[r²SCAN] Pd1 Rh1 Ti1 Zn1 (I4̄m2): shear modulus = 76.0 GPa, Young's modulus = 201 GPa, Poisson ratio = 0.32, density = 9.43 g/cm³, hydrostatic bulk modulus = 192 GPa, universal anisotropy index = 0.94